chalcopyrite ZnSnP2 (I-42d) was studied in r²SCAN, where its unit cell volume equals 361.4 Å³, its number of formula units Z equals 4 and its volume per atom equals 22.59 Å³. Within r2SCAN+U, Sr8Mn7O22 (Cmce) is found to have a cell volume (Z = 4) of 1862 Å³ and a volume per atom of 12.58 Å³. Within r²SCAN, Y3BiO7 (yttrium bismuth oxide) (Cmcm, no. 63) is found to have a conventional cell volume of 608.3 Å³ and a number of atoms in the cell of 44. Na4In4As3P (P1, no. 1) was studied in GGA-PBEsol, where its volume of the conventional unit cell equals 313.3 Å³ and its number of atoms in the cell equals 12. W2ReOs4SiB2 (P4/mbm, no. 127) was studied in r²SCAN, where its cell volume (20 atoms) equals 249.8 Å³. Within PET-OMAD-S (machine-learned potential), CdSO4 (cadmium sulfate) (Cmcm, no. 63) is found to have a conventional cell volume of 317.8 Å³, a number of atoms in the cell of 24 and a volume per atom of 13.24 Å³. Within PET-OMat-S (machine-learned potential), the Fe-Pt-Ni compound Fe2PtNi4 (Imm2, no. 44) is found to have a conventional cell volume of 166.2 Å³ and a number of atoms in the cell of 14. Within r²SCAN, Na2YTiS4 (sodium yttrium titanium sulfide) (P2/m, no. 10) is found to have a volume of the unit cell (8 atoms) of 165.8 Å³. Within PET-OMat-S (machine-learned potential), the Pt-Ni-Cu-Ru compound PtNiCuRu (Pmmm, no. 47) is found to have a unit cell volume of 52.22 Å³ and a number of formula units Z of 1. Within r²SCAN, KRhCdH6 (potassium rhodium cadmium hydride) (P312, no. 149) is found to have a unit cell volume of 117.8 Å³, a number of atoms in the cell of 9 and a volume per atom of 13.09 Å³. Within GGA-PBEsol, La2O3 (lanthanum oxide) (P42/mcm, no. 132) is found to have a volume of the conventional unit cell (Z = 2) of 183.5 Å³. Within PBE+D3(BJ), AuBiF4 (gold bismuth fluoride) (Cmmm, no. 65) is found to have a conventional cell volume (Z = 2) of 233.2 Å³. Hf2Ge (hafnium germanide) (I4/mcm, no. 140) was studied in SevenNet-0 (machine-learned potential), where its unit cell volume (12 atoms) equals 233.4 Å³. Within r2SCAN+rVV10, Li3BeTeCl3 (R3m, no. 160) is found to have a unit cell volume (hexagonal axes, 24 atoms) of 481.9 Å³. Within GGA-PBEsol, the Mn-Co-Ni compound Mn2CoNi12 (C2/m, no. 12) is found to have a unit cell volume of 314.7 Å³ and a number of atoms in the cell of 30. Ge2Sb2Se2Te2S (Cm, no. 8) was studied in GGA-PBE, where its unit cell volume (18 atoms) equals 534.0 Å³.